Computed values

Within DFT-r2SCAN, the Ba<sub>2</sub>CePtO<sub>6</sub> (100) surface [Fm-3m, cubic] (top layer CePtO<sub>4</sub>, then O, from the bulk band edges) is found to have a conduction band minimum below the vacuum level of 2.99 eV.
Within r2SCAN+U, the InAlW<sub>2</sub>O<sub>8</sub> (0001) surface [P-3m1, trigonal] (top layer a half-occupied layer of In, then O, from the bulk band edges) is found to have a conduction band minimum below the vacuum level of 2.37 eV.
Within DFT-HSE06, the (110) surface plane of Ba<sub>5</sub>Nb<sub>2</sub>O<sub>9</sub>(O<sub>2</sub>) [C2/c, monoclinic] (top layer a half-occupied layer of Ba<sub>4</sub>O<sub>2</sub>, then O, from the bulk band edges) is found to have a conduction band minimum below the vacuum level of 0.31 eV.
Within DFT-HSE06, the Ba<sub>2</sub>TaN<sub>3</sub> (001) surface [C2/c, monoclinic] (slab thickness = 19.7 Å) is found to have a conduction band minimum below the vacuum level of 1.26 eV.
Within HSE12, a (001)-oriented film of CsLiPbSe<sub>2</sub> (thickness: approx. 10 Å, indexing: ordered cell, substitution: K for outermost Cs) is found to have a conduction band minimum below the vacuum level of 2.29 eV.
The (101) surface of SrV(AsO4)2 [C2/m] (ending in O over O and 2 O, from the bulk band edges) was studied in r2SCAN+U, where its conduction band minimum below the vacuum level equals 5.60 eV.
the La<sub>3</sub>WO<sub>7</sub> (010) surface [P2<sub>1</sub>/m, monoclinic] (top layer 2 O, then LaW, from the bulk band edges) was studied in r2SCAN+U, where its conduction band minimum below the vacuum level equals 2.56 eV.
the Nb<sub>3</sub>Se<sub>5</sub>Cl<sub>7</sub> (100) surface [P2<sub>1</sub>/m, monoclinic] (top layer 2 Cl, then Se, Nb and Se<sub>2</sub>Cl, from the bulk band edges) was studied in DFT-HSE06, where its conduction band minimum below the vacuum level equals 4.43 eV.
The (001) surface of Sr2ScSbO6 [P21/c] (ending in 2 O over ScSb, from the bulk band edges) was studied in DFT-r2SCAN, where its conduction band minimum below the vacuum level equals 1.57 eV.
Within DFT-HSE06, the Sr<sub>3</sub>Al<sub>2</sub>N<sub>4</sub> (001) surface [Pnna, orthorhombic] (top layer 2 Sr, then Sr, from the bulk band edges) is found to have a conduction band minimum below the vacuum level of -0.30 eV.
Within DFT-HSE06, the ordered Hg<sub>0.5</sub>Cd<sub>0.5</sub>O (01-12) surface [R-3m, rhombohedral] (top layer O, then HgCd, from the bulk band edges) is found to have a conduction band minimum below the vacuum level of 4.36 eV.
The (100) surface plane of silver chloride (AgCl) [P4<sub>2</sub>/mnm, tetragonal] (slab thickness = 10.6 Å) was studied in PBEsol+D3(BJ), where its conduction band minimum below the vacuum level equals 4.84 eV. Experimentally, AgCl (Fm-3m) has a surface electron affinity of 3 eV.
Within DFT-HSE06, the Zn<sub>2</sub>SnGeP<sub>4</sub> (101) surface [I-4, tetragonal] (top layer Zn, then P, from the bulk band edges) is found to have a conduction band minimum below the vacuum level of 3.54 eV.
Within DFT-r2SCAN, the ordered Sn<sub>0.25</sub>Ge<sub>0.5</sub>Si<sub>0.25</sub> (101) surface [I-42d, tetragonal] (top layer a half-occupied layer of Ge, then Sn, from the bulk band edges) is found to have a conduction band minimum below the vacuum level of 3.76 eV.
the TlAuI<sub>6</sub> (010) surface [C2/m, monoclinic] (slab thickness = 11.2 Å) was studied in DFT-HSE06, where its conduction band minimum below the vacuum level equals 4.46 eV.
The (011) surface of CuIrSiS4 [Imma] (ending in half a plane of Ir over Cu, from the bulk band edges) was studied in DFT-r2SCAN, where its conduction band minimum below the vacuum level equals 3.52 eV.
Within r2SCAN+rVV10, the Mg<sub>2</sub>Sn<sub>2</sub>AsP<sub>3</sub> (11-1) surface [C2, monoclinic] (top layer MgSnAsP, then MgSnP<sub>2</sub>, from the bulk band edges) is found to have a conduction band minimum below the vacuum level of 4.06 eV.
Within DFT-HSE06, the β-sodium azide (01-12) surface (top layer N, then NaN, from the bulk band edges) is found to have a conduction band minimum below the vacuum level of 0.66 eV.
Within DFT-HSE06, the (0001) facet of trigonal RbK2TbV2O8 [P-3m1] (top layer a half layer of Rb, then O, from the bulk band edges) (remark: 4f levels left out) is found to have a conduction band minimum below the vacuum level of 2.01 eV.
the MgCd<sub>3</sub>SSe<sub>3</sub> (010) surface [Cm, monoclinic] (slab thickness = 4.2 Å) was studied in DFT-r2SCAN, where its conduction band minimum below the vacuum level equals 3.50 eV.
The (10-10) surface of BaReH9 [P63/mmc] (ending in H over 4 H, Re and 2 H, from the bulk band edges) was studied in DFT-r2SCAN, where its conduction band minimum below the vacuum level equals 3.42 eV.
the ordered FeSe<sub>1.5</sub>S<sub>0.5</sub> (100) surface [Pm, monoclinic] (top layer Se, then Fe, from the bulk band edges) was studied in DFT-r2SCAN, where its conduction band minimum below the vacuum level equals 4.86 eV.
Within DFT-HSE06, the gamma-copper molybdate (010) surface (top layer O, then O, Cu, MoO and O, from the bulk band edges) is found to have a conduction band minimum below the vacuum level of 4.63 eV.
Within DFT (LDA), the (001) surface plane of tin dioxide (SnO<sub>2</sub>) [Fd-3m, cubic] (slab thickness = 4.5 Å) is found to have a conduction band minimum below the vacuum level of 5.48 eV. When SnO2 (P42/mnm) is measured, the surface electron affinity is 4.8 eV.